crystal & symmetry & theory & remark & magnetic moment [μB/formula unit] \\
\hline
BaPd₈P & Fm3̄m & DFT (PBEsol) & - & 0.00 \\
MnZn₅ & Cmmm & hybrid DFT (HSE06) & other calculations of this phase find no net moment & 3.91 \\
CdSeS & Pca2₁ & DFT (r2SCAN) & - & 0.00 \\
Rb₅Na₃Te₄ & Pm & r2SCAN+rVV10 & - & 0.00 \\
MnFePt6 & Fm-3m & DFT (PBE) & another spin order may be lower & 8.65 \\
Ga6P7H3 & R3 & DFT (r2SCAN) & - & 0.00 \\
Rh₂MoO₆ & P4₂/mnm & r2SCANh & - & 0.00 \\
Zr₂MoO₆ & P1̄ & r2SCAN+U & the magnetic order is undecided & 2.00 \\
CaTm₂Te₄ & P2/m & r2SCANh & 4f moments left out & 0.00 \\
W₂Ir₃Co₃ & P6̄m2 & MS0 & another spin order may be lower & 3.78 \\
Fe3CoB2 & Fmm2 & DFT (PBEsol) & - & 5.92 \\
Ca2NiAl3O8 & P21 & PBE+U & another spin order may be lower & 3.00 \\
portlandite (slaked lime) & - & optB86b-vdW & - & 0.00 \\
BaCo₂(PO₄)₂ & R3̄ & r2SCAN+U & - & 6.00 \\
LuCoAl & Pnma & DFT (r2SCAN) & - & 0.00 \\
RuIrCo & P3m1 & DFT (r2SCAN) & another spin order may be lower & 2.01 \\
V3MoO8 & Immm & DFT (PBEsol) & another spin order may be lower & 4.04 \\
Ga₂RuO₆ & P2₁/c & DFT (r2SCAN) & - & 0.00 \\
TiV₂S₆ & P3̄1m & DFT (LDA) & another spin order may be lower & 1.03 \\
ZnTeO₄ & P2/c & r2SCANh & - & 0.00 \\
WRu2Be & Fm-3m & DFT (r2SCAN) & - & 0.00 \\
KSi₃As₃ & Cmc2₁ & r2SCAN+rVV10 & - & 0.00 \\
LuOs₂Al₁₀ & Cmcm & DFT (r2SCAN) & - & 0.00 \\
BeCo & Pm3̄m & DFT (PBEsol) & - & 0.39 \\
FePd2 & P-3m1 & DFT (PBE) & - & 3.67 \\
Mn2Pt & Pnma & DFT (r2SCAN) & - & 0.00 \\
AgPaTe₃ & Cmcm & r2SCANh & - & 0.00 \\
NiAlAsSe & Pmmn & r2SCAN+rVV10 & - & 0.00 \\
EuCuScTe₃ & Cmcm & r2SCAN+rVV10 & - & 7.00 \\
CaZnSi2As4 & I-4 & hybrid DFT (HSE06) & - & 0.00 \\
L12 TiPt3 & Pm-3m & DFT (PBE) & - & 0.00 \\
CaV₃O₈ & C2/m & MS0 & - & 1.00 \\